Computed values

[r²SCAN] CaAlH₅ (P2₁/c), at 300 kelvin: phononic part of the thermal conductivity for heat flow along the crystallographic a axis = 5.3 W/(m·K), lattice contribution to the b-axis thermal conductivity = 5.0 W/(m·K), lattice thermal conductivity along the c axis = 6.2 W/(m·K)
[r²SCAN] YAgIn (P6₃/mmc): volume = 23.5 Å³ per atom
[r²SCAN] Ag3OsCl2F6 (C2/m): conduction-band density-of-states effective mass = 23 m0, effective density of states in the conduction band at 300 K = 2.7e+21 cm⁻³, spacing of the two lowest conduction bands in the spin channel of the CBM = 0.00 eV, m_h = 2.4 m0, hole density-of-states effective mass = 5.5 m0, 300 K effective density of valence-band states N_V = 3.2e+20 cm⁻³
[r²SCAN] LaYIrO₆ (P3̄1c): bulk elastic modulus = 127 GPa
[r²SCAN] SrHfTiIr2 (I-4m2), 193Ir Mössbauer spectrum: Ir IS vs. Ir metal = 2.75 mm/s
[PBEsol] KSnH (Ama2), under biaxial strain of -2% in the (001) plane: min. optical phonon freq. at Γ (imag. as negative) = 26.91 cm⁻¹
[r²SCAN] Fr₂AmF₇ (C2/c): depth of the other spin channel's band edge below the valence band maximum = 0.26 eV, energy of the other spin channel's band edge above the conduction band minimum = 1.19 eV
[r²SCAN] Sr₅Bi₂OTe (P4/mmm): θ_D from the mean sound velocity = 219.2 K
[r2SCAN with HSE06 band edges] NaErO₂ (C2/c), point defect N_O, 8f (0.23, 0.31, 0.71), growth conditions giving the lowest defect formation energy: ΔH_f (E_F = E_VBM + E_g/2) = 1.47 eV
[r²SCAN] La₃MgGa₂ (P4/mmm): position of the reflectivity dip = 600 nm, dip reflectance = 57 %
[r²SCAN] RuAsSe (P2₁/c): principal component of the electric field gradient at the ruthenium site = -7.98 ×10²¹ V/m², Ru-site field-gradient asymmetry parameter = 0.15, magnitude of the Ru quadrupole coupling constant = 88.7 MHz, maximum ruthenium nuclear quadrupole resonance (NQR) frequency = 26.5 MHz, principal component of the electric field gradient at the arsenic site = 25.6 ×10²¹ V/m², As-site field-gradient asymmetry parameter = 0.16
[mTASK] Bi₄As₂Te₃ (P3̄m1): hole eff. mass (directional harmonic avg.) = 0.124 m0
[r²SCAN] Ti₃Co₄Ge₂Si₂ (Immm): density of states at the Fermi level = 0.45 per eV per atom
[r2SCAN+rVV10] Fm-3m Au(111) on Pm-3m Ti3AlN(111): work of separation = 4.12 J m-2, minimum atom–atom distance between film and substrate = 2.69 Å, contact potential difference = 0.529 eV
[r2SCAN+rVV10 with HSE06 band edges] Zn₃BeTe₄ (I4̄2m), point defect V_Te, under the most favorable growth conditions for the defect (remark: further charges may be stable): ΔH_f (E_F = E_VBM + E_g/2) = 2.53 eV
[r²SCAN] Ba3NiIr2O9 (P63/mmc), (10-10) surface, ending in half a plane of Ba2Ni2 over O: mean tensile surface stress (τ_11 + τ_22)/2 = 0.0 N/m